When Ca₃Ga₂Rh₇ in R-3m is calculated with r2SCAN, the E above hull is 0.0 meV per atom, the E_coh per atom is 4.75 eV/atom, the DOS at E_F is 0.37 per eV per atom, the bare Sommerfeld coefficient is 10.4 mJ/(mol K²) and the volumetric mass density is 7.87 g cm⁻³.
When LaO₆PtRa₂ in Fm-3m is calculated with r2SCAN, the E above hull is 0.0 meV per atom, the E_coh per atom is 5.33 eV/atom, the DOS at E_F is 0.56 per eV per atom, the bare Sommerfeld coefficient is 13.3 mJ/(mol K²), the volumetric mass density is 9.02 g cm⁻³ and the heat of formation with spin-orbit effects included is -2.392 eV/atom.
When Ba₂LuO₆Tc in Fm-3m is calculated with r2SCAN, the E above hull is 0.0 meV per atom, the E_coh per atom is 6.08 eV/atom, the DOS at E_F is 0.49 per eV per atom, the bare Sommerfeld coefficient is 11.5 mJ/(mol K²) and the volumetric mass density is 7.48 g cm⁻³.
When Ca₂Ga₃Rh₂ in C2/m is calculated with r2SCAN, the E above hull is 16 meV per atom, the E_coh per atom is 4.09 eV/atom, the DOS at E_F is 0.36 per eV per atom, the bare Sommerfeld coefficient is 5.88 mJ/(mol K²) and the volumetric mass density is 6.05 g cm⁻³.
We ran r2SCAN on Sn₃TaTi₆ in P2₁/m and found that its E above hull is 69 meV per atom, its E_coh per atom is 4.86 eV/atom, its DOS at E_F is 0.67 per eV per atom, its bare Sommerfeld coefficient is 15.8 mJ/(mol K²), its volumetric mass density is 7.46 g cm⁻³ and its heat of formation with spin-orbit effects included is -0.280 eV/atom.
When Fe₂NiSi in P4/mmm is calculated with r2SCAN, the E above hull is 51 meV per atom, the E_coh per atom is 4.93 eV/atom, the DOS at E_F is 0.49 per eV per atom, the bare Sommerfeld coefficient is 4.64 mJ/(mol K²) and the volumetric mass density is 7.36 g cm⁻³.
We ran r2SCAN on GaRu₂Y₃ in P4/mmm and found that its E above hull is 36 meV per atom, its E_coh per atom is 5.09 eV/atom, its DOS at E_F is 0.52 per eV per atom, its bare Sommerfeld coefficient is 7.44 mJ/(mol K²) and its volumetric mass density is 7.21 g cm⁻³.
When CaGa₂PtZn in Imm2 is calculated with r2SCAN, the E above hull is 44 meV per atom, the E_coh per atom is 3.65 eV/atom, the DOS at E_F is 0.44 per eV per atom, the bare Sommerfeld coefficient is 5.15 mJ/(mol K²), the volumetric mass density is 7.68 g cm⁻³ and the heat of formation with spin-orbit effects included is -0.648 eV/atom.
When Br₆Cs₃Mg in Cmc2₁ is calculated with r2SCAN+rVV10, the E above hull is 105 meV per atom, the E_coh per atom is 2.99 eV/atom, the DOS at E_F is 0.05 per eV per atom, the bare Sommerfeld coefficient is 1.1 mJ/(mol K²) and the volumetric mass density is 3.44 g cm⁻³.
When Au₄CaZn₉ in I4/mcm is calculated with r2SCAN, the E above hull is 0.0 meV per atom, the E_coh per atom is 2.39 eV/atom, the DOS at E_F is 0.33 per eV per atom, the bare Sommerfeld coefficient is 10.8 mJ/(mol K²), the volumetric mass density is 10 g cm⁻³ and the heat of formation with spin-orbit effects included is -0.327 eV/atom.
We ran r2SCAN on CeCr₂Na₃Se₆ in C2/m and found that its E above hull is 54 meV per atom, its E_coh per atom is 3.79 eV/atom, its DOS at E_F is 0.27 per eV per atom, its bare Sommerfeld coefficient is 7.6 mJ/(mol K²) and its volumetric mass density is 4.72 g cm⁻³.
When Sb₃Se₄ in C2/m is calculated with r2SCAN+rVV10, the E above hull is 137 meV per atom, the E_coh per atom is 2.88 eV/atom, the DOS at E_F is 0.27 per eV per atom, the bare Sommerfeld coefficient is 4.48 mJ/(mol K²), the volumetric mass density is 5.57 g cm⁻³ and the heat of formation with spin-orbit effects included is -0.132 eV/atom.
When HgNd in Pm-3m is calculated with r2SCAN, the E above hull is 0.0 meV per atom, the DOS at E_F is 1.10 per eV per atom, the bare Sommerfeld coefficient is 5.16 mJ/(mol K²), the volumetric mass density is 10.33 g cm⁻³, the total magnetic moment without the 4f contribution is 0.47 μB per formula unit and the heat of formation with spin-orbit effects included is -0.592 eV/atom.
When GeRu₂Y₃ in P4/mmm is calculated with r2SCAN, the E above hull is 101 meV per atom, the E_coh per atom is 5.29 eV/atom, the DOS at E_F is 0.39 per eV per atom, the bare Sommerfeld coefficient is 5.46 mJ/(mol K²) and the volumetric mass density is 7.30 g cm⁻³.
We ran r2SCAN on Al₃HfPd₁₂ in P4/mmm and found that its E above hull is 32 meV per atom, its E_coh per atom is 4.83 eV/atom, its DOS at E_F is 0.62 per eV per atom, its bare Sommerfeld coefficient is 23.4 mJ/(mol K²), its volumetric mass density is 10.74 g cm⁻³ and its heat of formation with spin-orbit effects included is -0.681 eV/atom.
When ZrNbRh6 in P63/mmc is calculated with r2SCAN, the E above hull is 13 meV per atom, the E_coh per atom is 6.24 eV/atom, the DOS at E_F is 0.71 per eV per atom, the bare Sommerfeld coefficient is 13.44 mJ/(mol K²) and the volumetric mass density is 11.25 g cm⁻³.
We ran r2SCAN+rVV10 on La₂Pa₂Se₇ in Imm2 and found that its E above hull is 38 meV per atom, its E_coh per atom is 5.70 eV/atom, its DOS at E_F is 0.18 per eV per atom, its bare Sommerfeld coefficient is 4.6 mJ/(mol K²), its volumetric mass density is 7.53 g cm⁻³ and its heat of formation with spin-orbit effects included is -1.963 eV/atom.
In experiments on BNi2 (CuAl2 type, I4/mcm), the density is 7.9 g/cm³. When BNi₂ in C2/m is calculated with r2SCAN, the E above hull is 15 meV per atom, the E_coh per atom is 5.44 eV/atom, the DOS at E_F is 0.43 per eV per atom, the bare Sommerfeld coefficient is 3.06 mJ/(mol K²) and the volumetric mass density is 8.12 g cm⁻³.
When Cl₄CrIn₂ in I4/mmm is calculated with r2SCAN+U+rVV10, the E above hull is 42 meV per atom, the DOS at E_F is 0.10 per eV per atom, the bare Sommerfeld coefficient is 1.68 mJ/(mol K²) and the volumetric mass density is 3.71 g cm⁻³.
When In₄LaRu in Pmma is calculated with r2SCAN, the E above hull is 0.0 meV per atom, the E_coh per atom is 3.76 eV/atom, the DOS at E_F is 0.38 per eV per atom, the bare Sommerfeld coefficient is 5.40 mJ/(mol K²) and the volumetric mass density is 8.21 g cm⁻³.
When TiV₅W₂ in I4/mmm is calculated with r2SCAN, the E above hull is 38 meV per atom, the E_coh per atom is 5.51 eV/atom, the DOS at E_F is 1.19 per eV per atom, the bare Sommerfeld coefficient is 22.40 mJ/(mol K²), the volumetric mass density is 9.69 g cm⁻³ and the heat of formation with spin-orbit effects included is -0.007 eV/atom.
We ran r2SCAN+rVV10 on AgMnTe₂ in Ibam and found that its E above hull is 75 meV per atom, its E_coh per atom is 3.16 eV/atom, its DOS at E_F is 0.30 per eV per atom, its bare Sommerfeld coefficient is 2.80 mJ/(mol K²), its volumetric mass density is 6.32 g cm⁻³ and its heat of formation with spin-orbit effects included is -0.248 eV/atom.
We ran r2SCAN on AgCSc₂Y in P4/mmm and found that its E above hull is 57 meV per atom, its E_coh per atom is 4.95 eV/atom, its DOS at E_F is 0.53 per eV per atom, its bare Sommerfeld coefficient is 6.30 mJ/(mol K²) and its volumetric mass density is 4.96 g cm⁻³.
We ran r2SCAN+rVV10 on NiPTe in Pbcn and found that its E above hull is 137 meV per atom, its E_coh per atom is 3.87 eV/atom, its DOS at E_F is 0.27 per eV per atom, its bare Sommerfeld coefficient is 1.92 mJ/(mol K²), its volumetric mass density is 6.40 g cm⁻³ and its heat of formation with spin-orbit effects included is -0.207 eV/atom.
We ran r2SCAN on Co₃FeZr₂ in R-3m and found that its E above hull is 68 meV per atom, its E_coh per atom is 5.25 eV/atom, its DOS at E_F is 0.73 per eV per atom, its bare Sommerfeld coefficient is 10.38 mJ/(mol K²) and its volumetric mass density is 8.05 g cm⁻³.
When Hf₂IrZn in P4/mmm is calculated with r2SCAN, the E above hull is 87 meV per atom, the E_coh per atom is 5.94 eV/atom, the DOS at E_F is 0.49 per eV per atom, the bare Sommerfeld coefficient is 4.56 mJ/(mol K²), the volumetric mass density is 14.54 g cm⁻³ and the heat of formation with spin-orbit effects included is -0.609 eV/atom.
When Sr2Pd6As3 in P-62m is calculated with r2SCAN, the E above hull is 11 meV per atom, the E_coh per atom is 4.11 eV/atom, the DOS at E_F is 0.23 per eV per atom, the bare Sommerfeld coefficient is 5.9 mJ/(mol K²) and the volumetric mass density is 8.06 g cm⁻³.
When LaSbZr in I4/mmm is calculated with r2SCAN+rVV10, the E above hull is 51 meV per atom, the E_coh per atom is 5.30 eV/atom, the DOS at E_F is 0.76 per eV per atom, the bare Sommerfeld coefficient is 5.37 mJ/(mol K²), the volumetric mass density is 6.97 g cm⁻³ and the heat of formation with spin-orbit effects included is -0.963 eV/atom.
We ran r2SCAN on Ga₂Mg₅Sn₂ in Cmce and found that its E above hull is 114 meV per atom, its E_coh per atom is 2.42 eV/atom, its DOS at E_F is 0.37 per eV per atom, its bare Sommerfeld coefficient is 7.83 mJ/(mol K²), its volumetric mass density is 4.19 g cm⁻³ and its heat of formation with spin-orbit effects included is -0.110 eV/atom.
When Sc11Ag4Zn9 in Cmmm is calculated with r2SCAN, the E above hull is 59 meV per atom, the E_coh per atom is 3.20 eV/atom, the DOS at E_F is 0.72 per eV per atom, the bare Sommerfeld coefficient is 40.6 mJ/(mol K²) and the volumetric mass density is 5.55 g cm⁻³.
We ran r2SCAN on Ni3Pt2Cu3 in Pmmm and found that its E above hull is 51 meV per atom, its E_coh per atom is 4.70 eV/atom, its DOS at E_F is 0.74 per eV per atom, its bare Sommerfeld coefficient is 13.92 mJ/(mol K²), its volumetric mass density is 12.89 g cm⁻³ and its heat of formation with spin-orbit effects included is -0.067 eV/atom.
When Mg2Zn3Al2 in C2/m is calculated with r2SCAN, the E above hull is 117 meV per atom, the E_coh per atom is 2.14 eV/atom, the DOS at E_F is 0.30 per eV per atom, the bare Sommerfeld coefficient is 4.90 mJ/(mol K²) and the volumetric mass density is 4.23 g cm⁻³.